DFT (r2SCAN) predicts that the Bi2Mg4O9 (01-11) surface (P-3c1) (top layer O, then Mg and O) has a WF of 5.64 eV.
r2SCAN+rVV10 predicts that Tl2Au2P2Se6 (C2/m) has a square root of the a-axis mean-square displacement of P at 298 K of 0.127 angstrom, a square root of the b-axis mean-square displacement of P at 298 K of 0.128 angstrom, an rms thermal displacement of P atoms parallel to c at 298 K of 0.112 angstrom, a square root of the a-axis mean-square displacement of Se at 298 K of 0.185 angstrom, a square root of the b-axis mean-square displacement of Se at 298 K of 0.175 angstrom and an rms thermal displacement of Se atoms parallel to c at 298 K of 0.145 angstrom.
MACE-MPA-0 (machine-learned potential) gives delafossite PdCoO2 (R-3m) a frequency of the lowest Γ-point optical mode (negative values denote imaginary frequencies) of 91.75 1/cm.
DFT-PBEsol gives Cs2TeCl4I2 (I4/m) an enthalpy of formation of -1.26 eV per atom.
r2SCAN+rVV10 predicts that AuSe2Te3Y6 (C2/m) has an unscreened intraband plasma energy of 2.39 eV, a minimum unscreened plasma energy over polarizations of 2.32 eV, an energy of the lowest-lying plasmon of 15.52 eV, a solar absorptance α_s (opaque) of 58 %, a fraction of daylight transmitted by a 10-nm-thick film of 53 % and a hyperbolic bandwidth of 0.00 eV.
rVV10 predicts that As2S3 (Pnma) has a calculated band-gap energy of 1.05 eV. Experimentally, As2S3 (amorphous) has an optical gap of 2.5 eV (10 K).
r2SCAN+rVV10 predicts that BaCuSeTe2Y (Cmcm) has an E above hull of 0.0 meV atom⁻¹, an E_coh of 4.68 eV per atom, a calculated density of 6.02 g/cm^3 and an E_form (SOC) of -1.602 eV per atom.
r2SCAN+rVV10 predicts that GaPSe4 (C2/c) has a m_h at 10° to the (100) plane normal of 2.3 m_e, a hole band mass in a direction inclined at 10° to [001] of 2.7 m_e and an effective hole mass parallel to b of 3.3 m_e.